{"formula": "spinel HgCr2S4", "measured": "ordered moment 2.71 μB (for Cr, 4.2 K)", "xc": "DFT (r2SCAN)", "Cr magnetic moment [μ_B]": 2.80, "S magnetic moment [μ_B]": -0.07}